formula; space group; theory; result
ZrSSe; C2/m; optB88-vdW; unit cell volume (12 atoms) 293.9 Å³
Al3MoO6; Ia-3; r2SCAN+U; "volume of the conventional unit cell 778.4 Å³; number of formula units Z 8; volume per atom 9.730 Å³"
NbGa3; I4/mmm; DFT (PBEsol); cell volume (Z = 2) 123.5 Å³
SnCu intermetallic; P6/mmm; DFT (PBEsol); unit cell volume (6 atoms) 112.6 Å³
tungsten vanadium telluride WVTe4; P-6m2; optB86b-vdW; "cell volume V 151.6 Å³; number of atoms in the cell 6"
SnGeS2; Cm; DFT (PBEsol); "conventional cell volume 171.4 Å³; number of formula units Z 2"
yttrium tantalum oxide Y3TaO7; C2221; MACE-MPA-0+D3(BJ) (machine-learned potential); "conventional cell volume 590.5 Å³; number of atoms in the cell 44"
MgNa2SiSe4; I-42m; r2SCAN+D4; unit cell volume (Z = 2) 366.0 Å³
lead iodide PbI4; I4/mmm; rev-vdW-DF2; "unit cell volume 412.7 Å³; number of atoms in the cell 10; volume per atom 41.27 Å³"
Pb3S2Se; P-3m1; r2SCAN meta-GGA; "volume of the unit cell 165.3 Å³; number of atoms in the cell 6"
Ba2IrAl intermetallic; R3m; HSE06 hybrid DFT; "unit cell volume (hexagonal axes) 447.6 Å³; number of formula units Z 3; volume per atom 37.30 Å³"
cesium lanthanum sulfide CsLaS2; R-3m; PET-OMat-S (machine-learned potential); "unit-cell volume (hexagonal axes, Z = 3) 397.0 Å³; volume per atom 33.08 Å³"
cesium potassium sulfide CsK3S2; P-4m2; vdW-DF-C09; "volume of the conventional unit cell 211.7 Å³; number of formula units Z 1"
GaInGe2Te; I-4m2; r2SCAN+rVV10; "unit-cell volume 555.0 Å³; number of formula units Z 4"
Cd3Zn2S3Se2; R3m; r2SCAN meta-GGA; "cell volume V (hexagonal axes) 729.0 Å³; number of atoms in the cell 30"
TaW2CN2; Amm2; DFT-LDA; conventional cell volume (12 atoms) 122.6 Å³
HfSiGe2O8; Pmmm; PET-MAD-S 1.6 (machine-learned potential); unit cell volume (12 atoms) 118.2 Å³
Sr2RuZrO6; P4/mmm; DFT (PBEsol); "volume of the conventional unit cell 130.6 Å³; number of atoms in the cell 10"
In2PSb; P3m1; DFT (PBEsol); "conventional cell volume 357.9 Å³; number of formula units Z 3"
TiNb2Ga intermetallic; P42/mmc; r2SCAN meta-GGA; volume of the conventional unit cell (8 atoms) 135.0 Å³
barium hafnium tin oxide Ba3HfSnO7; I4mm; MACE-MPA-0 (machine-learned potential); "unit cell volume 386.6 Å³; number of atoms in the cell 24"
cadmium mercury telluride Cd2Hg5Te7; R3m; r2SCAN meta-GGA; "unit-cell volume (hexagonal axes) 1489 Å³; number of formula units Z 3; volume per atom 35.44 Å³"
Ni4Mg3In5 intermetallic; P-43m; OFR2; "cell volume 225.6 Å³; number of atoms in the cell 12"
Co2AgSn4 intermetallic; R-3m; PET-OMat-S (machine-learned potential); "volume of the conventional unit cell (hexagonal axes) 424.0 Å³; number of formula units Z 3; volume per atom 20.19 Å³"